## rhombohedral CsK₂InBr₆ (space group R3)
r²SCAN+rVV10 results
mean Bader charge (Cs): 0.85 e
mean Bader charge (K): 0.85 e
mean Bader charge (In): 1.56 e
mean Bader charge (Br): -0.69 e

## o-HfO₂ (space group Pca2₁), point defect As(O), 4a (0.13, 0.43, 0.36), allowed μi giving the lowest defect ΔHf
r²SCAN with HSE06 band edges results
remark: further charges may be stable
formation energy with Fermi level in mid gap: 4.90 eV